Computed values

CaF₈In₂ (C2/m, monoclinic)
functional: r²SCAN
volume per atom: 14.5 Å^3/atom

BaCo₂CuF₈ (P-1, triclinic)
functional: r2SCAN+U
n(Ba 5p) per atom summed over filled states: 5.9
band center ε_5p − E_VBM of occupied Ba states: -10.74 eV
n(Cu 3d) per atom summed over filled states: 9.1
band center ε_3d − E_VBM of occupied Cu states: -1.84 eV
n(Co 3d) per atom summed over filled states: 7.1
band center ε_3d − E_VBM of occupied Co states: -2.41 eV

Hg2(H4TeO6)(H6TeO6)·2H2O (P-1), electrons
functional: HSE06 + SOC
Seebeck coefficient (1e+18 cm⁻³ doping, 900 K): -698 uV/K
Seebeck coefficient (1e+19 cm⁻³ doping, 900 K): -500 uV/K
Seebeck coefficient (1e+20 cm⁻³ doping, 900 K): -302 uV/K
Seebeck coefficient (1e+21 cm⁻³ doping, 900 K): -108 uV/K

B₇H₈O₁₆Sm (P-1, triclinic)
functional: r2SCAN+rVV10
valence band DOS mass: 9.4 m_e
effective density of states at the valence band edge at 300 K: 7.2e+20 per cm³
valence-band separation Ev1 − Ev2: 0.02 eV